Computed values

With r²SCAN, we obtain for magnesium metaborate (C2/c) a density of 2.69 g/cm³ and a cohesive energy of 6.30 eV/atom. With PBEsol, we obtain for MgCuSn (P4/nmm) a density of 6.01 g/cm³ and a states at Fermi level of 0.28 per eV per atom. With HSE06+D3, we obtain for gallium monoselenide (C2/m) a density of 4.74 g/cm³. Experimentally, GaSe (hexagonal, layered) has a density of 5.03 g/cm³. With PBE, we obtain for Tl2BaTe2O8 (R-3m) a density of 6.03 g/cm³, an energy above competing phases of 55 meV/atom and a cohesive energy of 3.96 eV/atom.